DFT results

Formula  Symmetry  Theory  Result
Zr5Si3  I4/mcm  DFT-r2SCAN  unit cell volume (Z = 4) 607.7 Å³
Sr2ScSb2  Ibam, orthorhombic  r²SCAN+rVV10  unit cell volume 693.6 Å³; number of atoms in the cell 20
Ca4YAsS4  Immm  r²SCAN+rVV10  unit cell volume (Z = 2) 465.0 Å³
lithium bismuthide  P6_3/mmc, hexagonal  GAM  unit cell volume 184.7 Å³; number of formula units Z 2
Sr4BiO7  P21  DFT-r2SCAN  unit cell volume 387.8 Å³; number of formula units Z 2; volume per atom 16.16 Å³
RhPtAl2  P4/mmm, tetragonal  DFT-r2SCAN  unit cell volume 55.18 Å³; number of atoms in the cell 4; volume per atom 13.80 Å³
YAl5N6  P-3m1  DFT-PBEsol  unit cell volume (Z = 1) 111.0 Å³; volume per atom 9.254 Å³
GaSc3N4  Cmmm, orthorhombic  MACE-MPA-0+D3(BJ) (machine-learned potential)  unit cell volume 172.4 Å³; number of atoms in the cell 16
RuSe2  Pnnm  r²SCAN+rVV10  unit cell volume 109.7 Å³; number of atoms in the cell 6
AgInSnTeSe3  P1, triclinic  DFT-r2SCAN  unit cell volume (Z = 1) 212.8 Å³
C10H11ClN2O2S  P-1, triclinic  r²SCAN+rVV10  unit cell volume (54 atoms) 553.5 Å³; volume per atom 10.25 Å³
D03 PrMg3  -  r²SCAN+rVV10  unit cell volume (Z = 4) 406.1 Å³; volume per atom 25.38 Å³